Simulation summary

formula; symmetry; system; measured; method; result
InGaS2; Cm; -; -; HSE; calculated least direct gap 2.64 eV
CaGa2N2; R-3m; -; -; HSE; "calculated least direct gap 2.35 eV; density 5.22 g/cm³"
Bi2WSiO8; I-4; -; -; HSE; calculated least direct gap 3.34 eV
sulvanite-type Cu3NbS4; P-43m; -; -; HSE; "calculated least direct gap 3.16 eV; density 3.97 g/cm³; energy above competing phases -96 meV/atom"
GaAsO4; Cmcm; -; GaAsO4 (hexagonal, P3121): density = 4.2 g/cm³; HSE; "calculated least direct gap 4.17 eV; density 5.12 g/cm³"
CsLuO2; R-3m; -; -; HSE; calculated least direct gap 4.09 eV
Na3SnS3; C2/m; -; -; HSE; calculated least direct gap 3.12 eV
Rb2Be2PtSe4; Cmc2_1; spin-paired calculation; -; r2SCAN+rVV10; calculated least direct gap 2.07 eV
Na3VO3S; R3c; -; -; HSE; calculated least direct gap 4.36 eV
SiHBr; P2_1/m; -; -; HSE; calculated least direct gap 2.88 eV
AlBO3; C2/c; -; -; r2SCAN0; "calculated least direct gap 10.48 eV; density 3.88 g/cm³; energy above competing phases 44 meV/atom"
Cs2Sn2Se5; I-42m; -; -; HSE; calculated least direct gap 2.14 eV
HT-K2LiAlF6; -; -; -; HSE; calculated least direct gap 9.92 eV
K2NbO3(OH); Cm; -; -; PBE0; "calculated least direct gap 5.19 eV; density 3.56 g/cm³"
CsPO3; P2_1; -; -; HSE; calculated least direct gap 7.15 eV
LiSbO2; Pc; -; -; GGA-PBE; calculated least direct gap 3.28 eV